DFT results

We ran LDA on CsAlTe2 in I4/mcm and found that its unit cell volume is 549.1 Å³ and its number of atoms in the cell is 16. When Pd2HgSb2 in P21/m is calculated with r2SCAN+rVV10, the unit-cell volume is 432.2 Å³, the number of formula units Z is 4 and the volume per atom is 21.61 Å³. We ran rev-vdW-DF2 on W2MoReSe8 in Pmm2 and found that its cell volume (12 atoms) is 246.0 Å³. We ran r2SCAN+D3(BJ) on TaWSe4 in P-6m2 and found that its conventional cell volume is 127.6 Å³ and its number of atoms in the cell is 6. We ran PBE on Ti6Fe7Al16 in Immm and found that its volume of the unit cell (58 atoms) is 828.8 Å³ and its volume per atom is 14.29 Å³. We ran MS-PBEl on SrIrRhO6 in P312 (remark: doubtful) and found that its unit cell volume (Z = 1) is 128.5 Å³ and its volume per atom is 14.28 Å³. We ran SCAN on AgAsSe2 in R-3m and found that its unit cell volume (hexagonal axes) is 254.9 Å³ and its number of formula units Z is 3. We ran r²SCAN on La4CoBiSb in Amm2 and found that its unit cell volume is 425.3 Å³ and its number of formula units Z is 2. When KNaLiAu3P2 in R3m is calculated with r²SCAN, the volume of the conventional unit cell (hexagonal axes, 24 atoms) is 535.9 Å³. When hexagonal La2O3 is calculated with PBE+D3(BJ), the unit-cell volume (5 atoms) is 81.50 Å³. We ran LAK on In3Al2BN6 in P3m1 and found that its unit cell volume (12 atoms) is 151.0 Å³. When LuPdIn in P-62m is calculated with r²SCAN, the cell volume is 186.5 Å³ and the number of formula units Z is 3. We ran HSEsol on SrPtO3 in Imma and found that its unit-cell volume is 241.3 Å³ and its number of atoms in the cell is 20. When Si2SeS3 in Cm is calculated with LDA, the cell volume V is 283.5 Å³ and the number of formula units Z is 2. When KLa2NbO6 in C2/m is calculated with PBE0, the unit cell volume (Z = 4) is 630.0 Å³. When HfTiGe2Si2 in C2 is calculated with MACE-MPA-0 (machine-learned potential), the volume of the unit cell is 192.3 Å³ and the number of atoms in the cell is 12. We ran MACE-MPA-0 (machine-learned potential) on TiWN2 in R-3m and found that its unit cell volume (hexagonal axes) is 118.3 Å³ and its number of atoms in the cell is 12. When NiAgC4N4 in Cmcm is calculated with rVV10, the conventional cell volume is 662.3 Å³ and the number of formula units Z is 4. We ran r²SCAN on Ag3SbS4 in Pmn21 and found that its cell volume is 387.4 Å³, its number of formula units Z is 2 and its volume per atom is 24.21 Å³. When Se2Br2 in P21/c is calculated with r2SCAN+D4, the conventional cell volume (Z = 4) is 521.4 Å³. We ran PBEsol on SrGa2PtO6 in R-3 and found that its volume of the unit cell (hexagonal axes, Z = 3) is 406.9 Å³ and its volume per atom is 13.56 Å³. We ran PBEsol on SrCo2Sn2 in I4/mmm and found that its conventional cell volume is 203.9 Å³, its number of atoms in the cell is 10 and its volume per atom is 20.39 Å³. We ran MACE-MPA-0 (machine-learned potential) on CuIn4ScO8 in F-43m and found that its volume of the unit cell is 756.0 Å³ and its number of formula units Z is 4. We ran r²SCAN on Ba5Cr5O14 in P-3m1 and found that its unit-cell volume (Z = 1) is 340.6 Å³.